DFT results

r2SCAN+rVV10 gives Sr2LaInO in P4/mmm an energy above hull of 3 meV/atom, a cohesive energy of 4.26 eV/atom, a states at Fermi level of 0.15 per eV per atom, an unenhanced Sommerfeld coefficient of 1.75 mJ/(mol K²) and a density of 5.48 g/cm³.
r²SCAN predicts that tetragonal MnGa4Al in I4/mcm, #140 has an energy above hull of 83 meV/atom, a cohesive energy of 3.07 eV/atom, a states at Fermi level of 0.41 per eV per atom, an unenhanced Sommerfeld coefficient of 5.76 mJ/(mol K²) and a density of 6.02 g/cm³.
r²SCAN gives CaTaVIr2 in I-4m2 an energy above hull of 77 meV/atom, a cohesive energy of 6.31 eV/atom, a states at Fermi level of 0.67 per eV per atom, an unenhanced Sommerfeld coefficient of 7.90 mJ/(mol K²), a density of 11.24 g/cm³ and a formation energy with spin-orbit coupling of -0.528 eV/atom.
r²SCAN predicts that tetragonal ordered Mg0.5Zn0.5Pd7 in P4/mmm, #123 has an energy above hull of 10 meV/atom, a cohesive energy of 4.00 eV/atom, a states at Fermi level of 1.26 per eV per atom, an unenhanced Sommerfeld coefficient of 23.84 mJ/(mol K²) and a density of 11.04 g/cm³.
r2SCAN+rVV10 gives hexagonal Sc2SbTe in P6_3/mmc, #194 an isochoric heat capacity (50 K) of 32.4 J/(mol K), an isochoric heat capacity (100 K) of 67.6 J/(mol K), an isochoric heat capacity (200 K) of 89.6 J/(mol K), an isochoric heat capacity (298 K) of 94.8 J/(mol K), an isochoric heat capacity (600 K) of 98.4 J/(mol K) and an isochoric heat capacity (1000 K) of 99.2 J/(mol K).
PBEsol+DMFT predicts that tetragonal CoCu8 in I4/mmm, #139 has an electronic heat capacity coefficient γ of 35.820 mJ/(mol K²).
r²SCAN predicts that TiTaCo2Ir2Zn2 in P-4m2 has an energy above hull of 2 meV/atom, a cohesive energy of 5.42 eV/atom, a states at Fermi level of 0.28 per eV per atom, an unenhanced Sommerfeld coefficient of 5.28 mJ/(mol K²), a density of 13.05 g/cm³ and a formation energy with spin-orbit coupling of -0.503 eV/atom.
r²SCAN gives tetragonal LuAg4 in I4/m, #87 an energy above hull of 0.0 meV/atom, a cohesive energy of 3.36 eV/atom, a states at Fermi level of 0.32 per eV per atom, an unenhanced Sommerfeld coefficient of 3.75 mJ/(mol K²) and a density of 10.82 g/cm³.
r²SCAN gives monoclinic CuAg8In2 in C2/m, #12 an energy above hull of 56 meV/atom, a cohesive energy of 2.86 eV/atom, a states at Fermi level of 0.27 per eV per atom, an unenhanced Sommerfeld coefficient of 7.0 mJ/(mol K²) and a density of 9.88 g/cm³.
r²SCAN gives Ti6CoNi2 in Amm2 an energy above hull of 83 meV/atom, a cohesive energy of 4.88 eV/atom, a states at Fermi level of 0.63 per eV per atom, an unenhanced Sommerfeld coefficient of 13.23 mJ/(mol K²) and a density of 5.68 g/cm³.
r²SCAN predicts that Eu6ReO12 in R-3 has an energy above hull of 0.0 meV/atom, a cohesive energy of 5.83 eV/atom, a states at Fermi level of 0.63 per eV per atom, an unenhanced Sommerfeld coefficient of 28.1 mJ/(mol K²), a density of 7.76 g/cm³ and a formation energy with spin-orbit coupling of -2.964 eV/atom.
r²SCAN gives NbCoGa5 in P4/mmm an energy above hull of 76 meV/atom, a cohesive energy of 3.83 eV/atom, a states at Fermi level of 0.42 per eV per atom, an unenhanced Sommerfeld coefficient of 6.93 mJ/(mol K²) and a density of 7.83 g/cm³.